First-principles data

HSE06 run on CdC10N2H8I2 (space group No. 65) finished: calculated least direct gap = 3.07 eV, calculated band gap with spin-orbit coupling = 2.43 eV, calculated least direct gap with spin-orbit coupling = 2.90 eV
r²SCAN run on RbNa2SnF8 (space group No. 10) finished: electron mass (at 5° from the normal to the ab plane) = 15 m_e, electron mass (at 5° from a) = 31 m_e